First-principles data

Compound  Symmetry  Case  Functional  Result
HgSbAs  C2/m, no. 12  -  r2SCAN+rVV10  layer spacing in the crystal 8.60 Å; shortest contact between layers 3.58 Å
monoclinic HfO2  P21/c  interstitial Pd  HSE06  emission width at 300 K (hole capture at charge +1) 0.75 eV
BeCdGe₂P₄  I-4, no. 82  -  PET-OMAD-S (machine-learned potential)  shear modulus (Hill average) 43.02 GPa; Young's modulus (Hill average) 109.3 GPa; elastic constant C11 118.7 GPa; elastic constant C12 60.12 GPa; elastic constant C13 59.26 GPa; elastic constant C33 120.5 GPa
RbCdInBr₆  P312, no. 149  -  HSE06  volume 38 Å³/atom
C16H16BrF3O2  P21  -  r2SCAN+rVV10  hole mass (along b) 9.0 m_e; hole mass (at 2° from c) 14 m_e
Ca₂CuRuO₆  C2, no. 5  -  r2SCAN  Curie temperature 201 K; magnon bandwidth 125 meV
Ba₈Ni₆N₇  C2/c, no. 15  -  r2SCAN shifted to the HSE06 gap  refractive index at long wavelengths 4.44; electronic permittivity 19.7; birefringence at long wavelengths 2.866; birefringence at 589 nm 1.557; onset of direct absorption at 1 per μm 0.79 eV
Sc₂Fe₂Al  Immm, no. 71  -  r2SCAN  shear modulus 39.3 GPa; Young's modulus 102 GPa; Poisson ratio 0.30; density 4.48 g/cm³; hydrostatic bulk modulus 82.8 GPa; universal anisotropy index 1.3
ZnMn₃S₄  Pmn2₁, no. 31  -  r2SCAN  calculated band gap 2.3 eV
CrNiRhIr  Pmm2  -  r2SCAN  elastic constant (C44) 172 GPa; elastic constant (C55) 97.3 GPa; elastic constant (C66) 168 GPa
Sr₂Ir₂Al  C2/c, no. 15  -  r2SCAN  colour CIELAB (L*) 73; colour CIELAB (a*) 0.00; colour CIELAB (b*) 0.00; colour CIELAB (C*) 0.00
MgRu₂Sn₂  P4/mbm, no. 127  -  r2SCAN  field gradient Vzz (Mg) 3.33 ×10²¹ V/m²; field gradient's asymmetry (Mg) 0.00; quadrupole coupling size (Mg) 16.0 MHz; highest NQR line (Mg) 4.81 MHz; field gradient Vzz (Ru) -2.35 ×10²¹ V/m²; field gradient's asymmetry (Ru) 0.66